First-principles data

AsMgPd2 (Pnma)
functional: r²SCAN
volume-normalized absorption cross section of a small nanosphere in water (400–700 nm): 17 μm²/μm³
volume-normalized absorption cross section of a small nanosphere in water (700–1350 nm): 7.2 μm²/μm³

Au4NiZn3 (P4/mmm)
functional: r²SCAN
volume-normalized absorption cross section of a small nanosphere in water (400–700 nm): 20 μm²/μm³
volume-normalized absorption cross section of a small nanosphere in water (700–1350 nm): 2.7 μm²/μm³

Ag2Au3Sr3 (Cmcm)
functional: r²SCAN
volume-normalized absorption cross section of a small nanosphere in water (400–700 nm): 35 μm²/μm³
volume-normalized absorption cross section of a small nanosphere in water (700–1350 nm): 7.1 μm²/μm³

Hf2CrNi (P4/mmm)
functional: r²SCAN
volume-normalized absorption cross section of a small nanosphere in water (400–700 nm): 15 μm²/μm³
volume-normalized absorption cross section of a small nanosphere in water (700–1350 nm): 5.5 μm²/μm³

Au3Pd2 (Cmcm)
functional: r²SCAN
volume-normalized absorption cross section of a small nanosphere in water (400–700 nm): 19 μm²/μm³
volume-normalized absorption cross section of a small nanosphere in water (700–1350 nm): 5.0 μm²/μm³

CrNiV2 (P4/mmm)
functional: r²SCAN
volume-normalized absorption cross section of a small nanosphere in water (400–700 nm): 8.1 μm²/μm³
volume-normalized absorption cross section of a small nanosphere in water (700–1350 nm): 4.6 μm²/μm³

CuNi8Zr3 (R3m)
functional: r²SCAN
volume-normalized absorption cross section of a small nanosphere in water (400–700 nm): 14 μm²/μm³
volume-normalized absorption cross section of a small nanosphere in water (700–1350 nm): 3.2 μm²/μm³

SrCaAgZn (Amm2)
functional: r²SCAN
volume-normalized absorption cross section of a small nanosphere in water (400–700 nm): 41 μm²/μm³
volume-normalized absorption cross section of a small nanosphere in water (700–1350 nm): 5.2 μm²/μm³